DFT results

Au2AgPdMg4 (R-3m) | r²SCAN | mean Bader charge (Mg): 1.60 e | mean Bader charge (Pd): -1.48 e | mean Bader charge (Ag): -0.99 e | mean Bader charge (Au): -1.96 e
BaH4O2Br2(001) surface (C2/c), d_slab = 15.2 Å | HSE06 | surface electron affinity: 1.62 eV
AlTi2Hf (Cmcm) | r²SCAN | field gradient Vzz (Hf): -6.73 ×10²¹ V/m² | field gradient's asymmetry (Hf): 0.63 | quadrupole coupling size (Hf): 548 MHz | highest NQR line (Hf): 113 MHz | field gradient Vzz (Ti): -2.24 ×10²¹ V/m² | field gradient's asymmetry (Ti): 0.48
PdSnSb2 (Cmmm) | r²SCAN-L | density of states within about 0.2 eV of the Fermi level: 0.577 states/eV per atom | mean Fermi velocity: 7.337 10⁵ m/s